DFT results

Task: estimate the RPA+ on r2SCAN's orbitals result for Hf interstitial migration in gallium arsenide (doubly positive, unpaired electrons: 2) (remark: The search reached its limit of time before it had tried every likely hop, so a lower path is likelier than usual; If the spin changes on the way, to 0 unpaired electrons, the barrier in r2SCAN could be as low as 0.98 eV; If the spin changes on the way, to 0 unpaired electrons, the barrier in HSE06 could be as low as 1.01 eV).
Answer: migration barrier (in all three dimensions) 1.73 eV

Task: estimate the HSE result for Ti interstitial migration in zincblende boron arsenide (singly positive, unpaired electrons: 3) (remark: If the spin changes on the way, to 1 unpaired electrons, the barrier in r2SCAN could be as low as 2.75 eV; If the spin changes on the way, to 1 unpaired electrons, the barrier in HSE06 could be as low as 2.76 eV; this method missed its lab check).
Answer: migration barrier (in all three dimensions) 3.40 eV

Task: estimate the HSE result for V_{Si}-mediated B_{Si} diffusion in silicon (singly negative, unpaired electrons: 2).
Answer: migration barrier (in all three dimensions) 2.24 eV and top of the highest hop in which the guest moves 2.24 eV

Q: What does r²SCAN give for Pd interstitial migration in magnesium oxide (net charge 0)?
A: The migration barrier (in all three dimensions) is 0.38 eV.